First-principles data

NiCu4 (#139); EAM (force field) (remark: without LO-TO splitting); highest optical phonon frequency at Γ 276 cm⁻¹
Sn3Ge7Si2 (Cm); PET-OMat-S (machine-learned potential) (remark: without LO-TO splitting); highest optical phonon frequency at Γ 359 cm⁻¹
LiAgCu (#44); DFT-HSE06 (remark: without LO-TO splitting); highest optical phonon frequency at Γ 347 cm⁻¹
MnIn (#191), -1% uniaxial strain along [11-20]; SevenNet-0 (machine-learned potential) (remark: without LO-TO splitting); highest optical phonon frequency at Γ 242 cm⁻¹
BeCd3S4 (#215), +1% biaxial strain in the (001) plane; DFT-PBEsol (remark: without LO-TO splitting); highest optical phonon frequency at Γ 470 cm⁻¹
ZnSnSi4O10 (#130); DFT-r2SCAN (remark: has imaginary modes; without LO-TO splitting); highest optical phonon frequency at Γ 1238 cm⁻¹
In2Ga2N3Sb (R3m), at 16 GPa; PET-OMat-S (machine-learned potential) (remark: without LO-TO splitting); highest optical phonon frequency at Γ 651 cm⁻¹
NiScTeO6 (#102); r²SCAN+U (remark: without LO-TO splitting); highest optical phonon frequency at Γ 762 cm⁻¹
Hf2ZrSSe5 (#8), +1% biaxial strain in the (001) plane; HSE06+D3 (remark: without LO-TO splitting); highest optical phonon frequency at Γ 293 cm⁻¹
BaAl4 (I4/mmm), +0.75% biaxial strain in the (001) plane; DFT-r2SCAN (remark: without LO-TO splitting); highest optical phonon frequency at Γ 328 cm⁻¹
SrLa2Se4 (Fd-3m); r²SCAN+rVV10 (remark: without LO-TO splitting); highest optical phonon frequency at Γ 187 cm⁻¹
PdGeS4 (P2/m), at 4 GPa; DFT (LDA) (remark: without LO-TO splitting); highest optical phonon frequency at Γ 361 cm⁻¹
rock-salt indium monotelluride; LAK (remark: without LO-TO splitting); highest optical phonon frequency at Γ 58 cm⁻¹
Zr2AuAs4 (#115); DFT-HSE06 (remark: without LO-TO splitting); highest optical phonon frequency at Γ 230 cm⁻¹
BaSr5SSe3Te2 (#8); DFT-r2SCAN (remark: without LO-TO splitting); highest optical phonon frequency at Γ 193 cm⁻¹
RhCo5 (#189); PET-OMat-S (machine-learned potential) (remark: without LO-TO splitting); highest optical phonon frequency at Γ 255 cm⁻¹